CuBSeS (space group I212121), (012) surface, ending in S over Cu2B2Se2, from the bulk band edges | HSE06 | surface ionization energy: 5.83 eV
BaHOBr (010) surface (space group Pnma), 8.6 Å thick | PBEsol+D3 | surface ionization energy: 6.18 eV
Ca6GaN5 (10-12) surface (space group P63/mcm), terminated by Ca over N, Ca and CaN, from the bulk band edges | r2SCAN | surface ionization energy: 2.90 eV
Cu6TaNbS8 (space group P-4m2), (110) surface | r2SCAN | surface ionization energy: 4.81 eV